Simulation summary

1. Hf4SnS8 (R-3m): r2SCAN bandwidth of hyperbolic dispersion 0.89 eV, avg. Im ε_inter for λ from 800 to 2500 nm 2.2
2. LaRuP (P213): r2SCAN plasma frequency ωp 2.13 eV, Fermi velocity vF (rms) 3.01 ×10⁵ m/s, bulk resistivity × electron mean free path 34.3 ×10⁻¹⁶ Ω m²
3. Mg4IrAu3 (P4/mmm): r2SCAN shear modulus G 46.5 GPa, elastic modulus 122 GPa, transverse contraction ratio 0.31, D_calc 10.9 g cm⁻³, modulus of hydrostatic compression 105 GPa, universal anisotropy factor AU 1.1
4. Gd3ONSe2(20-1) surface (C2/m), outermost layer O, subsurface Gd: r2SCAN local magnetic moment of the topmost Gd atoms 6.83 μB
5. Ag2NiRhO4 (P2/m): r2SCAN average spin moment per Ni atom including induced moments 1.39 μB, average spin moment per Rh atom including induced moments 0.40 μB
6. KCu2S3 (Cmcm): r2SCAN+rVV10 relative mass loss Δm/m0 for the first S removal step 12.2 %
7. Na2PbNiF8 (Cmmm): HSE06 calculated band gap 2.7 eV
8. Zn2SiO4 (21-31)/SiO2 (101) (I-42d) heterojunction: r2SCAN+rVV10 with HSE06 band edges valence-band edge of Zn2SiO4 above that of SiO2 1.30 eV, conduction-band edge of Zn2SiO4 above that of SiO2 -1.67 eV